Task: estimate the r2SCAN+D4 result for InGaAl₄N₃P₃ (Cm, monoclinic).
Answer: unit-cell volume (Z = 2) 375.7 Å³ and volume per atom 15.65 Å³

Task: estimate the DFT-r2SCAN result for strontium orthotitanate (Sr₂TiO₄) (P2₁/m, monoclinic).
Answer: unit-cell volume (14 atoms) 231.8 Å³ and volume per atom 16.56 Å³

Q: What does TPSS give for TiAuAl (P6₃/mmc, hexagonal)?
A: The unit-cell volume is 97.20 Å³, the number of atoms in the cell is 6 and the volume per atom is 16.20 Å³.

Task: estimate the DFT-PBEsol result for LaVGe₃ (P6₃/mmc, hexagonal).
Answer: unit-cell volume 187.2 Å³, number of formula units Z 2 and volume per atom 18.72 Å³

Q: What does DFT-PBEsol give for Zr2RuB (P63/mmc)?
A: The unit-cell volume is 127.7 Å³ and the number of atoms in the cell is 8.

Q: What does DFT-HSE06 give for Ca₃Cd₂ (Immm, orthorhombic)?
A: The unit-cell volume (Z = 2) is 328.7 Å³.

Task: estimate the DFT-HSE06 result for ordered Cd₀.₂₅Zn₀.₇₅O (P3m1, trigonal).
Answer: unit-cell volume 103.5 Å³ and number of atoms in the cell 8

Task: estimate the DFT-r2SCAN result for MnFe5Al6 (Cmmm).
Answer: unit-cell volume 311.0 Å³ and number of atoms in the cell 24

Q: What does r2SCAN+rVV10 give for SrPtBi (I4₁md, tetragonal)?
A: The unit-cell volume is 337.3 Å³ and the number of formula units Z is 4.

Q: What does DFT-HSE06 give for Zn2GeSe4 (I-4)?
A: The unit-cell volume is 338.8 Å³ and the number of formula units Z is 2.

Q: What does LAK give for LaGaSe₂ (Pmn2₁, orthorhombic)?
A: The unit-cell volume is 213.1 Å³ and the number of atoms in the cell is 8.

Task: estimate the DFT-PBE result for ordered Si₀.₇₅Ge₀.₂₅ (P4̄m2, tetragonal).
Answer: unit-cell volume (4 atoms) 85.09 Å³

Task: estimate the r2SCAN+rVV10 result for Cs₄Au₆S₅ (P31m, trigonal).
Answer: unit-cell volume (15 atoms) 472.5 Å³ and volume per atom 31.50 Å³

Task: estimate the r2SCAN+rVV10 result for Ag₆ReBr₁₂ (R3̄, rhombohedral).
Answer: unit-cell volume (hexagonal axes) 1518 Å³ and number of atoms in the cell 57

Task: estimate the DFT-HSE06 result for Ga₂SnGeS₆ (Fdd2, orthorhombic).
Answer: unit-cell volume (160 atoms) 3973 Å³

Task: estimate the BLYP result for tantalum phosphide (TaP) (I4₁md, tetragonal).
Answer: unit-cell volume 132.9 Å³ and number of atoms in the cell 8

Task: estimate the r2SCAN+rVV10 result for PmTeCl (P4/nmm, tetragonal).
Answer: unit-cell volume 159.8 Å³, number of formula units Z 2 and volume per atom 26.63 Å³

Q: What does DFT-PBEsol give for Ti₄InC₂As (P6̄m2, hexagonal)?
A: The unit-cell volume is 110.5 Å³, the number of atoms in the cell is 8 and the volume per atom is 13.81 Å³.

Q: What does PET-MAD-S 1.6 (machine-learned potential) give for Te₂MoS₉ (Cmmm, orthorhombic)?
A: The unit-cell volume (Z = 2) is 671.2 Å³.

Task: estimate the DFT-PBEsol result for Ti₃N₅ (P4/mmm, tetragonal).
Answer: unit-cell volume (Z = 1) 82.16 Å³

Q: What does PET-OMAD-S (machine-learned potential) give for PtTi (P4/mmm, tetragonal)?
A: The unit-cell volume is 29.95 Å³ and the number of atoms in the cell is 2.

Q: What does DFT-r2SCAN give for La₂NiZn₇ (P4̄m2, tetragonal)?
A: The unit-cell volume (Z = 1) is 187.9 Å³.

Task: estimate the DFT-r2SCAN result for SrTl₃ (Pm3̄m, cubic).
Answer: unit-cell volume (4 atoms) 120.8 Å³

Q: What does rSCAN give for NbRu4Zn2Ge (P4/mmm)?
A: The unit-cell volume (Z = 1) is 112.0 Å³.